First-principles data

When Ga₅PAs₄ [R3m] is calculated with MACE-MPA-0 (machine-learned potential), the unit-cell volume (hexagonal axes, 30 atoms) is 691.6 Å³.
We ran r2SCAN+D3 on α-Bi₂Te₃ and found that its unit-cell volume (hexagonal axes, Z = 3) is 525.8 Å³.
We ran r2SCAN+rVV10 on gibbsite Al(OH)₃ [P2₁/c] and found that its unit-cell volume is 399.8 Å³ and its number of atoms in the cell is 56.
When beta-HgS [F4̄3m] is calculated with DFT (r2SCAN), the unit-cell volume is 209.4 Å³ and the number of formula units Z is 4.
When Cu₃In₂Ge [P6/mmm] is calculated with DFT (PBEsol), the unit-cell volume (Z = 1) is 103.4 Å³.
When Ge₄SnSe₅ [R3̄m] is calculated with MACE-MPA-0 (machine-learned potential), the unit-cell volume (hexagonal axes, 30 atoms) is 707.5 Å³.
When CrMnCo₄Al₂ [P4/mmm] is calculated with hybrid DFT (HSE06) (remark: doubtful: the cell isn't fully relaxed), the unit-cell volume is 96.35 Å³ and the number of atoms in the cell is 8.
When SrCu₃Al₂ [P6/mmm] is calculated with MS-PBEl, the unit-cell volume is 104.3 Å³, the number of formula units Z is 1 and the volume per atom is 17.38 Å³.
When Lu₂O₂Se [P6₃/mmc] is calculated with DFT (r2SCAN), the unit-cell volume is 162.1 Å³ and the number of formula units Z is 2.
When pyrochlore La₂Sn₂O₇ is calculated with hybrid DFT (HSE06), the unit-cell volume is 1225 Å³, the number of atoms in the cell is 88 and the volume per atom is 13.92 Å³.
When LaCoGe3 [Cmmm] is calculated with DFT (r2SCAN), the unit-cell volume is 388.6 Å³ and the number of atoms in the cell is 20.
When Mg₃Cd₂Se₅ [I4̄m2] is calculated with PET-MAD-S 1.6 (machine-learned potential), the unit-cell volume (20 atoms) is 546.4 Å³.
When LaInSeS [Pm] is calculated with LC-ωPBE+SOC, the unit-cell volume (Z = 1) is 100.2 Å³.
When BaZrN₂ [R3̄m] is calculated with r2SCAN+SOC, the unit-cell volume (hexagonal axes) is 191.0 Å³ and the number of formula units Z is 3.
We ran r2SCAN+rVV10 on Ba5La3Sb6 [P21] and found that its unit-cell volume is 1044 Å³ and its number of atoms in the cell is 28.
We ran r2SCAN+rVV10 on HfGe₄Bi₅ [Pm] and found that its unit-cell volume is 2223 Å³ and its number of formula units Z is 8.
When HfGeTe [P4/nmm] is calculated with DFT (r2SCAN), the unit-cell volume (Z = 2) is 142.5 Å³ and the volume per atom is 23.75 Å³.
We ran vdW-DF3-opt2 on Mg₂ScZrAu₂Cu₂ [P4̄m2] and found that its unit-cell volume (Z = 1) is 137.8 Å³ and its volume per atom is 17.23 Å³.
When Ti₄Ni₃ [P6/mmm] is calculated with EAM (force field), the unit-cell volume is 101.8 Å³ and the number of formula units Z is 1.
We ran DFT (r2SCAN) on Sr₂Al(PO₄)(OH)₄ [I4̄] and found that its unit-cell volume (Z = 2) is 355.2 Å³ and its volume per atom is 11.10 Å³.
We ran r2SCAN+U on Fe₁₁O₁₆ [Cm] and found that its unit-cell volume is 603.7 Å³, its number of atoms in the cell is 54 and its volume per atom is 11.18 Å³.
We ran DFT (r2SCAN) on MgSe [I4̄m2] and found that its unit-cell volume is 105.2 Å³ and its number of formula units Z is 2.
We ran PET-MAD-S 1.6 (machine-learned potential) on Mg₄ZnSe₅ [R3m] and found that its unit-cell volume (hexagonal axes, 30 atoms) is 768.7 Å³ and its volume per atom is 25.62 Å³.
We ran r2SCAN+rVV10 on Pb₄SeCl₆ [Cm] and found that its unit-cell volume is 587.2 Å³, its number of atoms in the cell is 22 and its volume per atom is 26.69 Å³.